Calculated properties

C2/c Nb2O5(100) on monolayer WS2 was studied in r2SCAN+rVV10 (remark: an idealized interface; this method failed its lab check), where its inverse interface capacitance with frozen ions equals 9.2 m²/F and its added equivalent oxide thickness with frozen ions equals 3.2 Å. monoclinic HfO2(10-1) on top of cubic Ir(100) was studied in r2SCAN+rVV10 (remark: an idealized interface; this method failed its lab check), where its inverse interface capacitance with frozen ions equals 0.2 m²/F and its added equivalent oxide thickness with frozen ions equals 0.1 Å.